Computed values

compound	space group	method	Ti-projected spin moment magnitude from a calculation with spin-orbit coupling [μB]	Nb-projected spin moment magnitude from a calculation with spin-orbit coupling [μB]	spin contribution to the total magnetic moment with SOC [μB per formula unit]
tetragonal TiNbAu4	P4/mmm	DFT-r2SCAN	0.83	0.21	1.46